Computed values

compound; symmetry; system; theory; work function Φ [eV]
(112) Hf5Hg3 surface; I4/mcm, tetragonal; -; r2SCAN; 3.9
(11-20) hexagonal ScRuSi surface; -; terminated by Ru over 2 Sc; r2SCAN; 3.7
Co3Zn; P4/mmm; (110) surface, 3.6 Å film; r2SCAN; 4.5
(100) L12 Ni3In surface; -; terminated by 2 Ni over NiIn; r2SCAN; 4.7